Calculated properties

monoclinic NaTlBaO3 in C2/c; DFT-r2SCAN; energy above the convex hull 0.0 meV atom⁻¹; E_coh 4.02 eV per atom; mass per unit volume 7.02 g/cc; formation energy with SOC -1.719 eV per atom